[HSE06 with spin–orbit coupling] MgHgCd2S4 (I-42m), electrons: absolute Seebeck coefficient S(T = 300 K) at doping level N = 1e+18 cm⁻³ = -288 μV/K, absolute Seebeck coefficient S(T = 300 K) at doping level N = 1e+19 cm⁻³ = -116 μV/K, absolute Seebeck coefficient S(T = 300 K) at doping level N = 1e+20 cm⁻³ = -31 μV/K
[r2SCAN with spin–orbit coupling] DySI (Pmmn, no. 59), hole transport: absolute Seebeck coefficient S(T = 300 K) at doping level N = 1e+18 cm⁻³ = 556 μV/K, absolute Seebeck coefficient S(T = 300 K) at doping level N = 1e+19 cm⁻³ = 363 μV/K, absolute Seebeck coefficient S(T = 300 K) at doping level N = 1e+20 cm⁻³ = 191 μV/K, absolute Seebeck coefficient S(T = 300 K) at doping level N = 1e+21 cm⁻³ = 55 μV/K
[r2SCAN with spin–orbit coupling] Li₃BP₂O₈ (P1̄, no. 2), conduction electrons: absolute Seebeck coefficient S(T = 300 K) at doping level N = 1e+18 cm⁻³ = -431 μV/K, absolute Seebeck coefficient S(T = 300 K) at doping level N = 1e+19 cm⁻³ = -238 μV/K, absolute Seebeck coefficient S(T = 300 K) at doping level N = 1e+20 cm⁻³ = -83 μV/K
[HSE06 with spin–orbit coupling] ordered In₁.₅Al₀.₅F₃ (Fmmm, no. 69), conduction electrons: absolute Seebeck coefficient S(T = 300 K) at doping level N = 1e+18 cm⁻³ = -569 μV/K, absolute Seebeck coefficient S(T = 300 K) at doping level N = 1e+19 cm⁻³ = -371 μV/K, absolute Seebeck coefficient S(T = 300 K) at doping level N = 1e+20 cm⁻³ = -179 μV/K, absolute Seebeck coefficient S(T = 300 K) at doping level N = 1e+21 cm⁻³ = -44 μV/K